DFT results

When Pnma HfSi(110) on F-43m GaAs(100) is calculated with r²SCAN+rVV10 with HSE06 band edges (remark: this method failed a lab check: a barrier's change between two metals on one substrate), the electron injection barrier is 1.09 eV and the hole injection barrier is 0.22 eV. When Yb2CoOsO6 (P-1) is calculated with HSE06, the theoretical minimum vertical gap between the valence and conduction bands is 0.83 eV. We ran r2SCAN on Sr2Rh3O8 (C2/m) and found that its mh* along b is 2.8 m_e, its hole mass 2° off the ab-plane normal is 3.4 m_e and its hole band mass in a direction inclined at 2° to [100] is 8.2 m_e. We ran PBEsol on VPd2 (Immm) and found that its lowest zone-centre optic mode frequency (negative when imaginary) is 141.1 cm^-1, its λ is 0.373 and its electron mean free path (EMFP) at room temperature is 6.409 nm. We ran HSE06 with spin–orbit coupling on the junction between Ge0.90625Si0.09375 and Sn0.0625Si0.9375, (110) orientation, at the in-plane lattice constant of Si and found that its CBO (Sn0.0625Si0.9375 relative to Ge0.90625Si0.09375) is -0.192 eV, its VBO (Ge0.90625Si0.09375 relative to Sn0.0625Si0.9375) is 0.707 eV, its theoretical bandgap of Ge0.90625Si0.09375 is 0.263 eV and its theoretical bandgap of Sn0.0625Si0.9375 is 0.778 eV. When VTi2S3Se3 (P3m1) is calculated with PBEsol, the magnetization M is 0.1 Bohr magnetons per atom. When V6SnSb (Pm-3) is calculated with r2SCAN, the C_abs/V of a small sphere in water (400–700 nm) is 11 μm²/μm³ and the C_abs/V of a small sphere in water (700–1350 nm) is 3.3 μm²/μm³. When BaLa2Se4 (Cmcm) is calculated with HSE06, the theoretical band gap Eg is 2.0 eV. When Ag vacancy in AgZn2GaO4 (I-42m) is calculated with r²SCAN with HSE06 band edges (remark: further charges may be stable), the transition level ε(0/−1) measured from the VBM is 0.84 eV and the transition level ε(0/−1) measured down from the CBM is 0.81 eV. We ran rev-vdW-DF2 on Cd3Hg2S4Se (F222) and found that its theoretical gap between the highest occupied and lowest unoccupied levels is 0.052 eV. We ran r²SCAN+rVV10 on Ba2YSe3 (C2/m) and found that its average on-site IFC (Ba) is 79 N/m, its average on-site IFC (Y) is 81 N/m and its average on-site IFC (Se) is 83 N/m. We ran PBEsol on vanadium substituting for Mn in ilmenite-type CoMnO3 (1 in 8) and found that its DOS within ~0.4 eV of EF is 0.524 states/eV per atom, its near-EF spin polarization is -83.81 %, its total spin magnetic moment of the cell is 2 μB and its highest spin moment of any atom is 2.357 μB. We ran PET-OMat-S (machine-learned potential) on Sc2ZrTe4 (Cmmm) (remark: without LO-TO splitting) and found that its highest-frequency Γ mode without LO–TO splitting is 224 cm^-1. We ran r²SCAN+rVV10 on Na2PaBr6 (P42/mnm) and found that its conduction-band effective mass is 26.00 m_e. When the (101) Ti4Ru5Al surface (P4/mmm) (11.9 Å film) is calculated with HSE06, the work function Φ is 3.5 eV. We ran r2SCAN on ZnAl10O16 (R3m) and found that its ΔHf is -3.2 eV per atom. When PrTeCl (P4/nmm) is calculated with HSE06, the Seebeck coefficient at zero doping and T = 600 K is -39 μV K⁻¹ and the Seebeck coefficient at zero doping and T = 900 K is -70 μV K⁻¹. We ran r²SCAN+rVV10 on C7H7NO2 (P21) and found that its average C Bader charge is 0.39 e, its average H Bader charge is 0.15 e, its average O Bader charge is -1.24 e and its average N Bader charge is -1.33 e. When Ca3Ta3MoN8 (R-3m) is calculated with r2SCAN, the calcium electric field gradient (Vzz) is -3.17 ×10²¹ V/m², the (Vxx − Vyy)/Vzz at the Ca site is 0.39, the Ca quadrupolar coupling constant CQ (absolute value) is 3.13 MHz, the highest nuclear quadrupole resonance frequency of calcium is 0.660 MHz, the tantalum electric field gradient (Vzz) is 10.4 ×10²¹ V/m² and the (Vxx − Vyy)/Vzz at the Ta site is 0.57. We ran r2SCAN on Y2RhSbO7 (Imma) and found that its Fröhlich polaron constant α of conduction electrons is 1.89, its polaron binding energy for electrons is 110 meV, its electron-polaron mass m_pol is 1.1 m_e, its αh is 2.76, its hole polaron binding energy is 164 meV and its h⁺ polaron eff. mass is 3.0 m_e. We ran HLE17 on Y3PSb2 (I4/mmm) and found that its DOS within ~0.2 eV of EF is 0.085 states/eV per atom. We ran GFN1-xTB (tight binding) on B3AlP3As (Amm2) (at 1.5 GPa) and found that its DOS within ~0.2 eV of EF is 0.007 states/eV per atom. We ran r²SCAN+U+rVV10 on Fr4CoO3 (P-1) and found that its maximum sphere-projected spin moment is 2.34 μB. We ran r²SCAN with HSE06 band edges on Va_N in beta-Si3N4 (site 2c at 1/3 2/3 0.25, in the growth that favours it most) (remark: further charges may be stable) and found that its defect formation energy at mid-gap is 3.55 eV. We ran r²SCAN+rVV10 on amorphous indium tin zinc tungsten oxide (In0.4Sn0.23Zn0.23W0.14O1.71) (remark: a learned potential made the glass) and found that its harmonic vibrational heat capacity per unit mass at 100 K is 0.169 J/g·K, its harmonic vibrational heat capacity per unit mass at 150 K is 0.242 J/g·K, its harmonic vibrational heat capacity per unit mass at 200 K is 0.297 J/g·K, its harmonic vibrational heat capacity per unit mass at 250 K is 0.338 J/g·K, its harmonic vibrational heat capacity per unit mass at room temperature is 0.368 J/g·K and its harmonic vibrational heat capacity per unit mass at 400 K is 0.407 J/g·K. When Sr2CaBiO6 (P21/c) is calculated with r2SCAN, the magnetization M is 0.1 Bohr magnetons per atom. We ran r2SCAN on Zr2Ru5SnSi2 (P4/mbm) and found that its bare Drude plasma energy is 1.56 eV, its smallest eigenvalue of the unscreened plasma frequency tensor is 0.74 eV, its lowest plasmon frequency is 20.42 eV, its solar absorptance at zero transmittance is 50 %, its visible light transmittance of a 10 nm film is 19 % and its width of the photon-energy range with hyperbolic dispersion is 0.14 eV. We ran r2SCAN on the (10-11) surface of CeY2Fe9 (R-3m) and found that its work function Φ is 2.9 eV. We ran BEEF-vdW on SrMgPtGe2 (I-4m2) (+2.25% biaxial strain in the (001) plane) and found that its DOS within ~0.2 eV of EF is 0.379 states/eV per atom, its E_strain is 6.572 meV/atom and its average in-plane normal stress (+ tensile, − compressive) is 2.155 GPa. When Li_Cd in MgCdO2 (R3m) is calculated with r²SCAN with HSE06 band edges (remark: further charges may be stable), the zero-phonon transition energy for electron capture by the q = 0 defect is 1.20 eV, the relaxation energy for electron capture in charge state 0 is 0.87 eV, the average phonon energy ⟨ħω⟩ for electron trapping at a defect of charge 0 is 49 meV, the lower bound on the Huang–Rhys factor S for electron capture in charge state 0 is 17.6 and the configuration-coordinate crossing-point barrier for electron capture by the 0 charge state is 0.03 eV. When low-temperature LiGaSi2O6 clinopyroxene is calculated with r2SCAN, the lithium electric field gradient (Vzz) is -0.11 ×10²¹ V/m², the (Vxx − Vyy)/Vzz at the Li site is 0.47, the Li quadrupolar coupling constant CQ (absolute value) is 0.106 MHz, the highest nuclear quadrupole resonance frequency of lithium is 0.055 MHz, the gallium electric field gradient (Vzz) is -1.23 ×10²¹ V/m² and the (Vxx − Vyy)/Vzz at the Ga site is 0.61. When C5H11Cl2N3 (P21) is calculated with r²SCAN+rVV10, the Cl 3p electron count per atom (filled states) is 5.7 and the occupied Cl 3p band center relative to the valence band maximum is -0.64 eV.